Calculated properties

* Mg6AlS8 in Fm-3m: r²SCAN mean Bader charge on magnesium atoms 1.71 e, mean Bader charge on aluminum atoms 2.36 e, mean Bader charge on sulfur atoms -1.58 e